Calculated properties

* CoNi12Al3 (P4/mmm): r2SCAN net magnetization 0.44 μB/atom
* Mg2NbMoO6 (R3): r2SCAN+U hull distance 30 meV/atom, ρ_calc 4.99 g/cc
* SrPa2F11 (Ibam): r2SCAN cell volume per atom 18.5 A^3/atom
* a-Bi0.41La0.3W0.19Te0.1O1.835: r2SCAN+rVV10 (remark: a learned potential made the glass) dielectric constant (electronic part) 4.21, zero-frequency dielectric constant 19.5
* CH4N3Rb (Pnma): r2SCAN+rVV10 energy separation ΔE to the next valence band 0.17 eV
* VMn2Co (P4/mmm): r2SCAN interband contribution to ε_2 at 3 eV 26, interband contribution to ε_2 at 5 eV 7.9
* Mg4P6N12Te (I-43m), hole carriers: HSE06 + spin-orbit coupling thermopower S with 1e+18 carriers/cm³ at 900 K 791 uV/K, thermopower S with 1e+19 carriers/cm³ at 900 K 593 uV/K, thermopower S with 1e+20 carriers/cm³ at 900 K 394 uV/K, thermopower S with 1e+21 carriers/cm³ at 900 K 193 uV/K
* CrRuIr2 (P4/mmm): r2SCAN + spin-orbit coupling chromium orbital moment m_orb for S ∥ c 0.008 μB, orbital contribution to the Cr magnetic moment with spins oriented along the a axis 0.035 μB
* Ta5Al3C (P63/mcm): r2SCAN N(E_F) with SOC 0.34 per eV per atom, atomization energy per atom with SOC 6.64 eV atom⁻¹
* bilayer NbFeTe3: r2SCAN+rVV10 perpendicular interlayer spring constant per unit area (k_⊥) 48.2 GPa/nm, tangential interface stiffness (K_t) 22.6 GPa/nm, interlayer gap measured between outermost atom centers 2.669 Å
* MgPSe3/GaTe bilayer: r2SCAN+rVV10 adhesion energy 11.64 meV Å⁻², interface spacing 3.69 Å, interface dipole barrier -0.04 eV
* LiAlSi2O6 (C2/c), Si on Al's site, in the growth that favours it most: r2SCAN with HSE06 band edges defect formation energy of the +1 charge state for E_F at the valence band edge -3.12 eV, defect formation energy of the 0 charge state for E_F at the valence band edge 3.30 eV, defect formation energy of the -1 charge state for E_F at the valence band edge 9.22 eV
* Ba2MgIr4Ge4 (Cmcm), gap: HSE06, wavelength: 193, period: 100, width: 30, height: 150: r2SCAN+rVV10, with independent particles refractive index n of the film at 193 nm 1.84, imaginary part of the film's refractive index at 193 nm 1.78
* Tl2Ga2AlSb5 (R3m): PBEsol cell volume per atom 31.8 A^3/atom
* RhIr(BO3)2 (R-3): r2SCAN calculated electronic band gap 1.65 eV
* GaSb2Te2Cl4 (P-1): r2SCAN+rVV10 hull distance 0.0 meV/atom, cohesive energy 2.94 eV atom⁻¹, ρ_calc 4.31 g/cc, ΔE_f with SOC -0.838 eV atom⁻¹
* BaSi2O5 (C2/c), interstitial O: DD-RSH-CAM (+2/+1) level relative to the valence band maximum 1.95 eV, (+2/+1) level's depth below the conduction band minimum 7.17 eV, (+1/0) level relative to the valence band maximum 3.13 eV, (+1/0) level's depth below the conduction band minimum 5.99 eV, (0/-1) level relative to the valence band maximum 5.01 eV, (0/-1) level's depth below the conduction band minimum 4.12 eV
* Hg2ReO5(OH) (Cm): r2SCAN+rVV10 shifted to the HSE06 gap refractive index in the long-wavelength limit 2.00, high-frequency dielectric constant ε_∞ 4.02, refractive index n (λ = 589 nm) 2.06, long-wavelength birefringence 0.129, Δn(589 nm) 0.137, Abbe value 25
* Mg4PdGa3 (Pmm2): r2SCAN plasma frequency 5.87 eV, rms band velocity at the Fermi level 9.00 ×10⁵ m/s, electrical resistivity times electron MFP 14.1 ×10⁻¹⁶ Ω m², plasma frequency along the direction where it is lowest 3.60 eV, maximum Drude plasma frequency 7.17 eV, product of bulk resistivity and mean free path (ρ_0λ) along the optimal axis 10.6 ×10⁻¹⁶ Ω m²
* TlPtF6 (R-3): r2SCAN shifted to the HSE06 gap refractive index in the long-wavelength limit 1.82, high-frequency dielectric constant ε_∞ 3.31, refractive index n (λ = 589 nm) 1.94, long-wavelength birefringence 0.057, Δn(589 nm) 0.093, optical absorption edge at 1 μm⁻¹ (direct transitions only) 2.40 eV
* Fr4BeBi2 (R-3m): HSE06 calculated electronic band gap 0.76 eV
* AlGaAs (Al fraction 0.1875)/GaAsP (P fraction 0.8125) grown on AlP0.8125Sb0.1875(001): HSE06 + spin-orbit coupling conduction band offset E_c(GaAs0.1875P0.8125) − E_c(Al0.1875Ga0.8125As) -0.014 eV, valence band offset E_v(Al0.1875Ga0.8125As) − E_v(GaAs0.1875P0.8125) 0.224 eV, calculated E_g(Al0.1875Ga0.8125As) 1.589 eV, calculated E_g(GaAs0.1875P0.8125) 1.800 eV
* NiZn2 (P-3m1): PBEsol cell volume per atom 12.4 A^3/atom
* Rb2CaCl2I2 (I4/mmm): MACE-MPA-0 (machine-learned potential) bulk modulus B_0 16 GPa
* Ca2TiRh4As3 (P-4m2): r2SCAN interband contribution to ε_2 at 0.5 eV 56, interband contribution to ε_2 at 0.75 eV 27, interband contribution to ε_2 at 1 eV 19, interband contribution to ε_2 at 1.25 eV 24, interband contribution to ε_2 at 1.5 eV 14, interband contribution to ε_2 at 2 eV 18
* Ba2LaAg5S6 (C2/m), hole carriers: r2SCAN + spin-orbit coupling thermopower S with 1e+18 carriers/cm³ at 900 K 705 uV/K, thermopower S with 1e+19 carriers/cm³ at 900 K 507 uV/K, thermopower S with 1e+20 carriers/cm³ at 900 K 313 uV/K, thermopower S with 1e+21 carriers/cm³ at 900 K 146 uV/K
* Ni2ZnSi (P4/mmm): r2SCAN L* (CIELAB colour) 72, CIE a* 5, b* value -1, chroma C* 5
* Mg3LaAl8 (P3), neutral Al vacancy (site 1 of 4), 36-atom cell, from the pure elements: r2SCAN+SOC ΔE_f 0.66 eV
* (01-18) In2TeSe surface (R3m): r2SCAN (remark: may be polar) surface energy 0.32 J/m2
* Zn2GeSiN4 (I-4): r2SCAN peak electromechanical coupling k² of the shear thickness mode 1.4 %, maximum e_31,f 0.44 C m⁻², maximum harvesting FOM (e_31,f)²/(ε_0ε_r) 2.3 GPa
* MnSnSbO6 (C2/c): HSE06 calculated electronic band gap 2.22 eV
* La3Ni4Ga2 (C2/m), -0.8% biaxial strain in the (100) plane: PBEsol density of states within about 0.2 eV of the Fermi energy 0.799 states/eV per atom, energy relative to the unstrained structure 0.843 meV/atom, average in-plane stress (tensile positive) -0.741 GPa